First-principles data

At the r2SCAN+rVV10 level, YHBr (R-3m) shows a cell volume V (hexagonal axes, Z = 6) of 362.3 Å³ and a volume per atom of 20.13 Å³. At the optB88-vdW level, Ta4Se3S5 (P3m1) shows a volume of the conventional unit cell of 251.2 Å³ and a number of formula units Z of 1. According to MACE-MPA-0 (machine-learned potential), HfMoN2 (P3m1) has a unit-cell volume (12 atoms) of 134.1 Å³. According to DFT (PBEsol), L12 YPd3 (Pm-3m) has a unit cell volume (4 atoms) of 66.74 Å³. At the r2SCAN meta-GGA level, Mo3Cr (Pm-3n) shows a unit cell volume (8 atoms) of 119.0 Å³ and a volume per atom of 14.88 Å³. At the HSE06 hybrid DFT level, Li3NdP2 (lithium neodymium phosphide) (P-3m1) shows a volume of the conventional unit cell (Z = 1) of 101.7 Å³ and a volume per atom of 16.95 Å³. At the r2SCAN meta-GGA level, Si3Sn (P-4m2) shows a cell volume V of 93.90 Å³ and a number of formula units Z of 1. At the PET-OMAD-S (machine-learned potential) level, the Sr-Ca-Al compound SrCa2Al (P4mm) shows a volume of the conventional unit cell (Z = 1) of 140.2 Å³. At the MACE-MPA-0 (machine-learned potential) level, Ti2MnFeCu2Al2 (P-4m2) shows a unit cell volume (Z = 1) of 105.6 Å³ and a volume per atom of 13.20 Å³. According to PET-OMat-S (machine-learned potential), the La-Eu-Al compound LaEuAl8 (Cmmm) has a volume of the unit cell (20 atoms) of 426.1 Å³. According to r2SCAN+rVV10, CrSi2 (P6422) has a unit cell volume (Z = 3) of 103.9 Å³. According to r2SCAN meta-GGA, Li2TaNbO6 (R3) has a unit cell volume (hexagonal axes) of 334.6 Å³, a number of formula units Z of 3 and a volume per atom of 11.15 Å³.